Computed values

When a missing calcium atom (VCa) in ZrCa<sub>2</sub>O<sub>4</sub> [Pbam] (in the growth environment that most promotes this defect) is calculated with r2SCAN with HSE06 band edges (remark: further charges may be stable), the defect formation energy at mid-gap is 0.60 eV.

We ran r²SCAN on Pd<sub>2</sub>Rb<sub>3</sub>F<sub>7</sub> [I4/mmm] and found that its E_above_hull is 7 meV/atom, its cohesive energy of the solid is 3.66 eV per atom and its ρ is 4.83 g/cm³.

We ran r²SCAN on Ag3Zn2Al3 [P-1] and found that its EFG tensor eigenvalue V<sub>zz</sub> for Zn is -1.97 ×10²¹ V/m², its quadrupole asymmetry parameter for zinc is 0.36, its Zn NQCC (absolute value) is 5.82 MHz and its position of the highest-frequency peak in the zinc NQR spectrum is 1.71 MHz.

We ran r2SCAN+U+rVV10 on TiSO<sub>4</sub> [Fmm2] and found that its atomic volume is 16.0 A^3/atom.

We ran r²SCAN on TiSr<sub>2</sub>O<sub>3</sub>F<sub>2</sub> [P4/nmm] (T = 300 K) and found that its third- to second-order force ratio F<sub>3</sub>/F<sub>2</sub> in percent at classical thermal displacements is 16, its percentage contribution of four-phonon processes to the scattering of heat-carrying phonons is 14 and its percentage of κ<sub>lat</sub> carried by phonon coherences is 14.

When SnCuLa<sub>3</sub>Se<sub>7</sub> [P6<sub>3</sub>] is calculated with r2SCAN and r2SCAN+rVV10 (remark: signs depend on the cell's orientation), the electro-optic coefficient r<sub>51</sub> is -1.19 pm/V, the electro-optic coefficient r<sub>13</sub> is -0.43 pm/V, the electro-optic coefficient r<sub>41</sub> is 0.14 pm/V and the electro-optic coefficient r<sub>33</sub> is -0.07 pm/V.

When Na5Al(PO4)2F2 [P-3] is calculated with r²SCAN, the effective mass of holes in the a–b plane is 8.6 mₑ.

When Li on Mg's site in CaMg3(CO3)4 [R32] is calculated with r2SCAN with HSE06 band edges, the number of unpaired spins in charge state +1 is 2, the number of unpaired spins in charge state 0 is 1 and the number of unpaired spins in charge state -1 is 0.00.

We ran r2SCAN+rVV10 on SnZnSbP [I2<sub>1</sub>2<sub>1</sub>2<sub>1</sub>] and found that its enthalpy of formation is -0.12 eV per atom.

When holes in stannite InZn<sub>2</sub>CuS<sub>4</sub> [I-42m] is calculated with r2SCAN + SOC (remark: The undoped crystal's own electrons and holes change the coefficient by 10 μV/K or more up to 10¹⁸ per cm³ at 900 K, and the second set's often at heavier doping and lower temperature too. Those values hang on the gap, and on giving electrons and holes the same relaxation time. r2SCAN usually makes a gap too narrow. HSE06 gives these bands a gap of 2.04 eV), the Seebeck coefficient at 600 K and a carrier concentration of 1e+18 cm⁻³ is 731 μV K⁻¹, the Seebeck coefficient at 600 K and a carrier concentration of 1e+19 cm⁻³ is 533 μV K⁻¹, the Seebeck coefficient at 600 K and a carrier concentration of 1e+20 cm⁻³ is 338 μV K⁻¹ and the Seebeck coefficient at 600 K and a carrier concentration of 1e+21 cm⁻³ is 163 μV K⁻¹.

When Ti3PtN [Pmmm] is calculated with MACE-MPA-0 (machine-learned potential), the lowest zone-center optical phonon frequency (negative if imaginary) is 55.66 cm⁻¹.

When YAlO3 [Pnma] (at 300 K) is calculated with r²SCAN, the frequency at 50% cumulative lattice thermal conductivity is 84 cm⁻¹ and the frequency at 90% cumulative lattice thermal conductivity is 333 cm⁻¹.

When AlCuGe<sub>2</sub>As<sub>4</sub> [I-4] is calculated with r2SCAN with the gap of HSE06, with independent particles, the k<sub>film</sub>(365 nm) is 1.73 and the film refractive index at 365 nm is 3.51.

When Al<sub>7</sub>Au<sub>3</sub>Y [R-3c] is calculated with r²SCAN, the D(E<sub>F</sub>) is 0.18 per eV per atom.

When Mg on Ga's site in AgZnGaTe3 [Cm] (in the growth that favours it most) is calculated with r2SCAN+rVV10 with HSE06 band edges (remark: further charges may be stable), the energy of formation for net charge -1 with the electron chemical potential at the VBM is 0.55 eV.

We ran PBEsol+DMFT on CoSrS<sub>2</sub>O<sub>8</sub> [C2/m] and found that its computed band gap E<sub>g</sub> is 5.29 eV.